[a learned potential] melt-quenched amorphous aluminum silicon yttrium oxide (Si/(Al+Si+Y) = 0.39, Y/(Al+Si+Y) = 0.13): mass density = 2.948 g/cc, atomic number density = 76.466 atoms/nm³, average cation coordination number = 4.495
[DFT-r2SCAN] Heusler Co₂MnSi (space group #225): ρ = 7.67 g/cc, energy above the lowest-energy combination of other phases = -123 meV atom⁻¹, energy of cohesion = 4.81 eV/atom, Fermi-level density of states = 0.28 per eV per atom
[DFT-r2SCAN] TiSi₂O₆ (space group #15): ρ = 2.64 g/cc, energy above the lowest-energy combination of other phases = 51 meV atom⁻¹, energy of cohesion = 6.52 eV/atom
[r²SCAN0] Sr₇MgPt₈F₄₈ (space group #148): ρ = 5.20 g/cc, energy above the lowest-energy combination of other phases = 32 meV atom⁻¹
[DFT-r2SCAN] U₅Ge₄ (space group #193): ρ = 11.81 g/cc, energy above the lowest-energy combination of other phases = -33 meV atom⁻¹, energy of cohesion = 5.14 eV/atom, Fermi-level density of states = 0.85 per eV per atom
[r²SCAN+U] AuTaWO6 (space group C2221): ρ = 8.89 g/cc, energy above the lowest-energy combination of other phases = 61 meV atom⁻¹
[DFT-r2SCAN] Fe₂₃RuTeS₄₇ (space group #6): ρ = 5.06 g/cc, energy above the lowest-energy combination of other phases = 26 meV atom⁻¹, energy of cohesion = 4.02 eV/atom
[DFT-r2SCAN] Pb₂PoS (space group #194): ρ = 8.52 g/cc, energy above the lowest-energy combination of other phases = 91 meV atom⁻¹, energy of cohesion = 3.11 eV/atom
[r²SCAN+rVV10] melt-quenched amorphous tantalum germanium niobium oxide (Ge/(Ta+Ge+Nb) = 0.2, Nb/(Ta+Ge+Nb) = 0.13) (remark: a learned potential made the glass): mass density = 6.429 g/cc, E = 86.576 GPa, average cation coordination number = 5.339, mean bond length = 1.921 Å, energy of formation = -2.765 eV/atom
[r²SCAN+rVV10] Ag₃VSe₄ (space group #215): ρ = 5.07 g/cc, energy above the lowest-energy combination of other phases = 63 meV atom⁻¹, energy of cohesion = 3.47 eV/atom
[DFT-r2SCAN] YGaN (space group P4/nmm): ρ = 6.25 g/cc, energy of cohesion = 5.08 eV/atom, Fermi-level density of states = 0.249 per eV per atom
[DFT-r2SCAN] ordered AgIn₀.₅Al₀.₅O₂ (space group #164): ρ = 6.82 g/cc, energy above the lowest-energy combination of other phases = 95 meV atom⁻¹
[r²SCAN+rVV10] melt-quenched amorphous hafnium lutetium oxide (Lu/(Hf+Lu) = 0.32) (remark: a learned potential made the glass): mass density = 9.434 g/cc, E = 132.631 GPa, average cation coordination number = 6.288, mean bond length = 2.147 Å, energy of formation = -3.749 eV/atom
[DFT-r2SCAN] BaGa₅Si₃ (space group #6): ρ = 4.83 g/cc, energy above the lowest-energy combination of other phases = 40 meV atom⁻¹, energy of cohesion = 3.60 eV/atom, Fermi-level density of states = 0.11 per eV per atom
[r²SCAN+rVV10] YNiTiS₅ (space group #58): ρ = 3.88 g/cc, energy above the lowest-energy combination of other phases = 114 meV atom⁻¹, energy of cohesion = 5.06 eV/atom, Fermi-level density of states = 0.02 per eV per atom
[r²SCAN+U] BaMgVF₆ (space group #10): ρ = 4.18 g/cc, energy above the lowest-energy combination of other phases = 41 meV atom⁻¹
[r²SCAN+rVV10] pyrite-type PtSb₂ (space group #205): ρ = 10.72 g/cc, energy above the lowest-energy combination of other phases = -199 meV atom⁻¹, energy of cohesion = 4.43 eV/atom; vs measured: density = 10.964 g/cm³ (300 K)
[DFT-r2SCAN] Ca₄C₃ (space group #12): ρ = 2.16 g/cc, energy above the lowest-energy combination of other phases = 78 meV atom⁻¹, energy of cohesion = 4.58 eV/atom, Fermi-level density of states = 0.23 per eV per atom
[DFT-r2SCAN] melt-quenched amorphous W–N (62 at.% W and 38 at.% N) (remark: a learned potential made the glass): mass density = 15.3 g/cc
[a learned potential] melt-quenched amorphous lanthanum silicon yttrium oxide (Si/(La+Si+Y) = 0.35, Y/(La+Si+Y) = 0.05): mass density = 5.106 g/cc, atomic number density = 66.111 atoms/nm³, average cation coordination number = 6.079
[r²SCAN+rVV10] Ca₃Cu₄Ge₄ (space group #71): ρ = 5.64 g/cc, energy above the lowest-energy combination of other phases = 39 meV atom⁻¹, energy of cohesion = 4.02 eV/atom, Fermi-level density of states = 0.44 per eV per atom
[r²SCAN+U] TiV₂O₆ (space group #4): ρ = 4.51 g/cc, energy above the lowest-energy combination of other phases = 19 meV atom⁻¹
[r²SCAN+rVV10] melt-quenched amorphous Ge–Sb–Se (8 at.% Ge, 40 at.% Sb and 52 at.% Se) (remark: a learned potential made the glass): mass density = 5.18 g/cc
[DFT-r2SCAN] ordered CaHg₀.₅Zn₀.₅Te₂ (space group #160): ρ = 4.728 g/cc, average distance from each atom to its closest neighbor = 2.849 Å, a-axis length = 4.660 Å, c lattice constant = 47.98 Å, average Te-site bond length (first coordination sphere) = 2.892 Å
[DFT-r2SCAN] Ni2ZnGe (space group P4/mmm): ρ = 8.946 g/cc, average distance from each atom to its closest neighbor = 2.489 Å, a-axis length = 3.988 Å, c lattice constant = 2.981 Å, average of the 12 shortest interatomic distances from the Zn site = 2.600 Å
[DFT-r2SCAN] Co₃AlSi₅ (space group #44): ρ = 4.94 g/cc, energy above the lowest-energy combination of other phases = 34 meV atom⁻¹, energy of cohesion = 4.95 eV/atom, Fermi-level density of states = 0.45 per eV per atom
[r²SCAN+rVV10] melt-quenched amorphous tantalum zirconium germanium oxide (Zr/(Ta+Zr+Ge) = 0.4, Ge/(Ta+Zr+Ge) = 0.2) (remark: a learned potential made the glass): mass density = 6.280 g/cc, E = 100.030 GPa, average cation coordination number = 5.783, mean bond length = 2.016 Å, energy of formation = -3.015 eV/atom
[DFT-r2SCAN] ordered Ba₀.₅Sr₀.₅La₂MgO₅ (space group #97): ρ = 6.013 g/cc, average distance from each atom to its closest neighbor = 2.200 Å, a-axis length = 6.875 Å, c lattice constant = 11.56 Å, average of the 4 shortest interatomic distances from the Mg site = 1.938 Å
[DFT-r2SCAN] Ga₄V₂O₉ (space group #165): ρ = 5.91 g/cc, energy above the lowest-energy combination of other phases = 47 meV atom⁻¹, energy of cohesion = 5.31 eV/atom
[DFT-r2SCAN] rocksalt SrTe (space group #225): ρ = 4.74 g/cc, energy above the lowest-energy combination of other phases = -338 meV atom⁻¹, energy of cohesion = 4.07 eV/atom; vs measured: density = 4.83 g/cm³ (rock-salt), cohesive energy = 165 kcal/mol, or 3.58 eV per atom
[r²SCAN+rVV10] melt-quenched amorphous tantalum aluminum titanium oxide (Al/(Ta+Al+Ti) = 0.29, Ti/(Ta+Al+Ti) = 0.17) (remark: a learned potential made the glass): mass density = 6.12 g/cc
[DFT-r2SCAN] MgCd₂S₃ (space group #36): ρ = 3.91 g/cc, energy above the lowest-energy combination of other phases = 8 meV atom⁻¹, energy of cohesion = 3.21 eV/atom